According to PBEsol, HfBaSb2O8 [No. 164] has a unit cell volume (12 atoms) of 212.2 Å³.
According to PET-OMat-S (machine-learned potential), Ir3PtSi4 [No. 99] has a unit cell volume (Z = 1) of 114.0 Å³.